Q: What does r²SCAN+U give for Ba₂I₈PuRb in P2/m?
A: The size of the Ba NMR quadrupolar coupling C_Q is 17.3 MHz and the highest Ba NQR frequency is 9.78 MHz.

Task: estimate the PET-OMat-S (machine-learned potential) result for InMgP in P3m1.
Answer: heat of formation -0.24 eV per atom

Q: What does Boltzmann equation in PET-MAD, on a structure that the potential relaxed and DFT didn't give for Ti(CO3)2 in Pa-3 (temperature: 300)?
A: The relative coherence contribution to the lattice thermal conductivity at 300 K (BTE, machine-learned potential) is 42.00 %, the relative contribution of four-phonon processes to the scattering of heat-carrying modes at 300 K, from the Boltzmann transport equation with a machine-learned potential is 24.0 %, the phonon MFP at 50% of cumulative κ_L at 300 K from the Boltzmann transport equation with an MLIP is 3.4 nm, the MLIP lattice thermal conductivity in the a direction at 300 K from the phonon BTE is 1.45 W m-1 K-1, the b-axis lattice thermal conductivity at 300 K (machine-learned interatomic potential, phonon BTE) is 1.45 W m-1 K-1 and the MLIP-based BTE lattice thermal conductivity along c at 300 K is 1.45 W m-1 K-1.

Q: What does DFT-HSE06 give for F on O's site next to a vacancy of Sc in cubic Sc2O3 in Ia-3?
A: The complex binding energy (Fermi energy at mid-gap, positive if bound) is 1.37 eV, the complex binding energy (Fermi energy at the conduction band edge, positive if bound) is 0.64 eV and the complex binding energy (neutral defects, positive if bound) is 4.30 eV.

Q: What does r²SCAN+rVV10 give for rock-salt NdSe in Fm-3m?
A: The ε_2^inter(0.5 eV) is 2.2, the ε_2^inter(0.75 eV) is 1.2, the ε_2^inter(1 eV) is 1.1, the ε_2^inter(1.25 eV) is 1.1, the ε_2^inter(1.5 eV) is 1.1 and the ε_2^inter(2 eV) is 1.1.

Q: What does DFT-r2SCAN give for NaAlSi in P4/nmm?
A: The EFG V_zz (Na) is -0.12 ×10²¹ V/m², the asymmetry parameter η of the Na EFG tensor is 0.00, the size of the Na NMR quadrupolar coupling C_Q is 0.312 MHz, the highest Na NQR frequency is 0.156 MHz, the EFG V_zz (Al) is -0.31 ×10²¹ V/m² and the asymmetry parameter η of the Al EFG tensor is 0.00.

Q: What does r²SCAN with HSE06 band edges give for In(Cd) in Al₆Cd₄MoO₁₆ in I-43m (defect formation energy minimized over growth conditions)?
A: The charge-state +1 formation energy (E_F at the VB maximum) is -2.46 eV, the charge-state 0 formation energy (E_F at the VB maximum) is 1.47 eV and the charge-state -1 formation energy (E_F at the VB maximum) is 5.85 eV.

Q: What does r²SCAN with HSE06 band edges give for Sm incorporated on the Cu sublattice in Cu2GaAlSe4 in No. 121 (at the chemical potential limit most favorable to the defect)?
A: The charge-state +2 formation energy (E_F at the VB maximum) is 1.34 eV and the charge-state 0 formation energy (E_F at the VB maximum) is 3.55 eV.

Task: estimate the DFT-r2SCAN result for the (111) surface of PrTiN2 in Pmmn.
Answer: WF 2.77 eV

Q: What does DFT-r2SCAN give for Nb₆Ta₅W in Immm?
A: The L* (CIELAB colour) is 75, the a* (CIELAB colour) is 2, the b* (CIELAB color) is -2 and the C* value in CIELAB color space is 3.

Task: estimate the r²SCAN+U result for HKO₇Se₂V in P2₁/m.
Answer: largest sphere-integrated spin magnetic moment 0.72 μB

Q: What does DFT-r2SCAN give for the (110) surface of K3Ta2AsS11 in Cc (ending in S over KAsS, from the bulk band edges)?
A: The valence band maximum below the vacuum level is 5.62 eV.